Q: What does DFT-r2SCAN give for MoCoNi<sub>2</sub> (space group Cmcm)?
A: The EFG tensor eigenvalue V<sub>zz</sub> for Mo is -2.79 ×10²¹ V/m², the η of the EFG at Mo is 0.05, the absolute value of the nuclear quadrupole coupling constant of molybdenum is 1.48 MHz, the highest NQR transition frequency for Mo is 0.445 MHz, the EFG tensor eigenvalue V<sub>zz</sub> for Co is 1.79 ×10²¹ V/m² and the η of the EFG at Co is 0.22.

Q: What does DFT-r2SCAN give for tetragonal CsHF<sub>2</sub>?
A: The EFG tensor eigenvalue V<sub>zz</sub> for Cs is -3.34 ×10²¹ V/m², the η of the EFG at Cs is 0.00, the absolute value of the nuclear quadrupole coupling constant of cesium is 0.277 MHz, the highest NQR transition frequency for Cs is 0.059 MHz, the EFG tensor eigenvalue V<sub>zz</sub> for H is 0.77 ×10²¹ V/m² and the η of the EFG at H is 0.04.

Task: estimate the DFT-r2SCAN result for LaRh<sub>2</sub>Bi<sub>3</sub> (space group Pmc2<sub>1</sub>).
Answer: EFG tensor eigenvalue V<sub>zz</sub> for La 5.14 ×10²¹ V/m², η of the EFG at La 1, absolute value of the nuclear quadrupole coupling constant of lanthanum 25.6 MHz and highest NQR transition frequency for La 4.90 MHz

Task: estimate the DFT-r2SCAN result for AcTc<sub>2</sub>O<sub>8</sub>I (space group P-3m1).
Answer: EFG tensor eigenvalue V<sub>zz</sub> for Ac 23.2 ×10²¹ V/m², η of the EFG at Ac 0.00, EFG tensor eigenvalue V<sub>zz</sub> for Tc 0.45 ×10²¹ V/m², η of the EFG at Tc 0.00, absolute value of the nuclear quadrupole coupling constant of technetium 1.41 MHz and highest NQR transition frequency for Tc 0.235 MHz